orthorhombic Ca2Zn5Ge (space group Cmcm); r2SCAN meta-GGA; ρλ figure of merit along the worst transport axis: 23.0 ×10⁻¹⁶ Ω m²
rhombohedral LaAlO3 (space group R-3c), Hf atom occupying an Al lattice site; HSE06 hybrid DFT; total magnetic moment in charge state +1: 0 μ_B
Ti2OF5 (space group Imm2); r²SCAN+U; dNN(Ti–O): 1.80 angstrom; dNN(Ti–F): 1.96 angstrom
MoO2(001) (P4_2/mnm) on SnO2(100) (P4_2/mnm), fit 3; r²SCAN+rVV10 (remark: this method failed a lab check: work of separation); work of separation W_sep: 1.93 J/m2
tetragonal LiUO2(AsO4)·4H2O (space group P4/n), conduction electrons; HSE06 + spin-orbit coupling (remark: The electrons are so heavy that they may hop rather than move in bands, which the calculation assumes); peak relaxation-time-normalized power factor at 300 K: 0.55 ×10¹⁰ W/(m K² s); peak relaxation-time-normalized power factor at 600 K: 0.54 ×10¹⁰ W/(m K² s); peak relaxation-time-normalized power factor at 900 K: 0.48 ×10¹⁰ W/(m K² s)
tetragonal In4Se (211) (space group I4/m); r²SCAN+rVV10 (remark: perhaps lowered by a distortion); surface energy γ: 0.34 J/m2
trigonal K2Ca2Si2O7 (10-10) (space group P-31m); r²SCAN+rVV10 (remark: about 0.8 eV more on a face of like energy); surface electron affinity at the semilocal level: -1.39 eV; surface semi-local DFT ionization potential (IP): 4.23 eV
orthorhombic In2HfO5 (013) (space group Pnma); r2SCAN meta-GGA; surface energy γ: 0.85 J/m2
Ba5Ge2Bi (space group I4/mcm); HSE06 hybrid DFT; N(E) within ~0.4 eV of EF: 0.353 states/eV per atom
orthorhombic Ag7Zn2GaSn2 (space group Cmmm); r2SCAN meta-GGA; D(EF) with spin-orbit interaction: 0.32 per eV per atom
TaS2/single-layer MoTe2; r²SCAN+rVV10; unrelaxed interfacial cleavage energy: 0.350 J/m2; interface distance d: 3.46 angstrom; work function Φ of the contact: 6.09 eV; shift of the vacuum level caused by the 2D overlayer: -0.982 eV
orthorhombic TiRhBi3 (space group Cmmm), double counting: fixed, kelvin: 600; PBEsol+DMFT at 600 K with a fixed double counting; smaller of the magnetic-ion shares of the valence and conduction band edge states in DMFT, taken as 0 when no gap exists or a wide band sets it: 0.00 %
tetragonal LaY2InN (space group P4/mmm); r2SCAN meta-GGA; La 5d partial density of states at the Fermi level per eV per La atom: 0.61; La 4f partial density of states at the Fermi level per eV per La atom: 0.052; Y 4d partial density of states at the Fermi level per eV per Y atom: 0.64; In 5s partial density of states at the Fermi level per eV per In atom: 0.003; In 5p partial density of states at the Fermi level per eV per In atom: 0.015; N 2p partial density of states at the Fermi level per eV per N atom: 0.032
monoclinic CuNb2Se6 (space group C2/m), 2D form, 1 layer; r²SCAN+D3(BJ)-ATM; WF: 5.21 eV
hexagonal CaZnSn (space group P6_3mc); PBEsol + spin-orbit coupling; transition temperature Tc calculated with μ* set to 0.10: 0.00 K; transition temperature Tc calculated with μ* set to 0.16: 0.00 K
orthorhombic ReRh2 (space group Cmcm), +1% biaxial strain in the (010) plane; SevenNet-0 (machine-learned potential); lowest zone-center optical phonon frequency (negative if imaginary): 39.59 cm^-1